DFT results

- Cr-Ag-Ni compound CrAgNi2 (F222, #22): SOGGA11 total magnetic moment per formula unit 0.00 μB
- Co5Fe (Cmmm): PBEsol+SOC net magnetic moment 10.67 μB per formula unit
- sodium thallium telluride (NaTlTe2) (R-3m, #166): r2SCAN+rVV10 total magnetic moment 0.00 μB/formula unit
- W-Co-Ag compound W4CoAg (R-3m, #166): LDA total magnetic moment 0.00 μB/formula unit
- niobium rhodium telluride (Nb4Rh17Te4) (Cm, #8): r2SCAN magnetic moment 0.00 μB per formula unit
- Nb2MnVPt4 (Cmmm): HISS (remark: another spin order may be lower) magnetic moment 4.63 μB/formula unit
- Al4Zn2Pr2SiGe (Amm2, #38): HSE06 (remark: another spin order may be lower) net moment per formula unit 4.44 μB
- Ti-Nb-W-Co compound TiNb5W2Co4 (I4/mmm, #139): r2SCAN+rVV10 (remark: another spin order may be lower) total spin moment 5.61 μB per formula unit
- MnPS3 (C2/m, #12): vdW-DF net magnetisation 0.00 μB per formula unit
- calcium mercury iron oxide (CaHgFe4O8) (R3m, #160): rSCAN (remark: another spin order may be lower) net magnetic moment 9.99 μB/formula unit
- Pt7Co (Fm-3m): optB86b-vdW (remark: doubtful) total magnetic moment 3.75 μB per formula unit
- calcium zinc manganese oxide (Ca3ZnMnO6) (R-3c, #167): r2SCAN+U total magnetic moment 0.00 μB/formula unit
- CaNi3P4O14 (P2_1/c, #14): r2SCAN+U total spin moment 0.00 μB/formula unit
- iron tin silicide (Fe9Sn2Si) (Immm, #71): MVS (remark: another spin order may be lower) total magnetic moment per formula unit 22.04 μB
- orthorhombic MoCs2O4: HSE06 total magnetic moment 0.00 μB per formula unit
- PuOBr (P4/nmm, #129): optPBE-vdW (remark: other calculations of this phase find no net moment) total spin moment 5.00 μB per formula unit
- tungsten rhenium boride (WReB8) (P-6m2, #187): r2SCAN total magnetic moment 0.00 μB per formula unit
- CeB6 (Pm-3m): r2SCANh magnetic moment 1.20 μB per formula unit
- K2TaSbO6 (R3): r2SCAN net moment 0.00 μB/formula unit
- FeAgAl2 (P4/mmm): r2SCAN total magnetic moment per formula unit 0.00 μB
- magnesium nickel oxide (MgNiO2) (P4/mmm, #123): WC (remark: other calculations of this phase find no net moment) total magnetic moment per formula unit 1.32 μB
- lithium thallium manganese chloride (LiTl3Mn2Cl8) (P-3m1, #164): r2SCAN+U+rVV10 magnetic moment 0.00 μB per formula unit
- KBaFeH7 (P-421m): r2SCAN total magnetic moment 0.00 μB/formula unit
- ZrNbGe (I4/mmm): r2SCAN magnetic moment 0.00 μB/formula unit
- Co-Au-Ni compound CoAu3Ni3 (Imm2, #44): HSE06 (remark: another spin order may be lower) net moment per formula unit 4.80 μB
- Al5Ti3N8 (R-3m): r2SCAN total magnetic moment 0.00 μB/formula unit
- Ir2BaB2C (I4/mmm, #139): r2SCAN net magnetisation 0.29 μB per formula unit
- Tc-Os-Al compound Tc4Os3Al (Pm, #6): r2SCAN total magnetic moment per formula unit 0.00 μB
- cobalt scandium hafnium oxide (CoSc2HfO6) (Ibca, #73): r2SCAN+U (remark: the magnetic order is undecided) magnetic moment per formula unit 0.00 μB
- dysprosium scandium germanide (DyScGe) (I4/mmm, #139): r2SCAN (remark: 4f moments left out) net magnetic moment 0.86 μB/formula unit
- Co-Pt compound CoPt (P-3m1, #164): PBEsol (remark: other calculations of this phase find no net moment) magnetic moment per formula unit 2.09 μB
- gallium aluminum sulfide (GaAlS3) (P-3m1, #164): r2SCAN net magnetisation 0.00 μB per formula unit